We ran r²SCAN on Fe₂IrZn [P4/mmm] and found that its Fermi-level DOS projected onto Fe 3d orbitals (per eV per Fe atom) is 0.45, its Fermi-level DOS projected onto Ir 5d orbitals (per eV per Ir atom) is 0.45 and its Fermi-level DOS projected onto Zn 3d orbitals (per eV per Zn atom) is 0.014.
When AcCe₃La₂N₆ [C2/m] is calculated with r²SCAN, the calculated energy gap is 0.00 eV.
We ran r²SCAN+U on Cu₄O₄PbSr [P1̄] and found that its formation energy from the elements is -1.22 eV atom⁻¹.
We ran r²SCAN on Ca2PaIr2 [C2/c] and found that its Fermi-level DOS projected onto Ca 3d orbitals (per eV per Ca atom) is 0.26, its Fermi-level DOS projected onto Pa 6d orbitals (per eV per Pa atom) is 0.52, its Fermi-level DOS projected onto Pa 5f orbitals (per eV per Pa atom) is 0.47 and its Fermi-level DOS projected onto Ir 5d orbitals (per eV per Ir atom) is 0.092.
When double perovskite Ca₂FeO₆W (gap: own, wavelength: 500, thickness: 500) is calculated with r²SCAN+U, the calculated absorption onset relative to the band gap is 0.16 eV, the calculated Kane energy at the minimum direct band gap is 0.00 eV, the refractive index n (λ = 500 nm) is 2.33 and the birefringence value (Δn) at λ = 500 nm is 0.268.
We ran PBE0 on pyrite-type S₂Zn (with r2SCAN cell and atomic positions) and found that its calculated energy gap is 3.19 eV. As measured, it has a band gap of 2.7 eV.
We ran r²SCAN+U on Cr₂Li₄O₁₆Sn₃V₃ [P1] and found that its Cr spin moment magnitude (with SOC) is 2.51 μB and its total spin mag. moment incl. SO coupling is 1.00 μB per formula unit.
We ran PBEsol on ordered Ge₀.₄Sn₀.₆ [Imma] and found that its calculated energy gap is 0.00 eV.
We ran r²SCAN with HSE06 band edges on Li on Sr's site in SrAl4O7 [C2/c] (remark: further charges may be stable) and found that its ZPL energy for electron capture by the 0 charge state is 3.87 eV, its lattice reorganization energy λ (e⁻ capture, initial q = 0) is 1.46 eV, its avg. phonon energy (e⁻ capture at q = 0) is 72 meV, its lower-bound estimate of the Huang–Rhys parameter S for electron trapping in charge state 0 is 20.3, its classical energy barrier to non-radiative electron capture by the defect in charge state 0 is 1.00 eV and its PL peak position for radiative electron capture by the 0 charge state is 2.42 eV.
When spinel MgO₄Rh₂ (111) (outermost layer a half-occupied layer of Rh, subsurface Mg, from the bulk band edges) is calculated with HSE06, the surface ionization potential is 4.43 eV.
We ran r²SCAN on Cr₂Cs₂HfInSe₈ [C2/m] and found that its shear elastic modulus is 13 GPa and its E is 33 GPa.
When a neutral Y-site vacancy (V_Y) in O₁₀Si₃SrY₂ [P2₁/m] (μ_Y at the Y-rich limit) is calculated with r²SCAN, the change in total magnetization is 1 μB.